Computed values

Compound & Symmetry & Functional & Cell volume V (Z = 1) [Å³] \\
\hline
B$_{3}$AlP$_{3}$As & Pmm2 & GFN1-xTB (tight binding) & 114.3 \\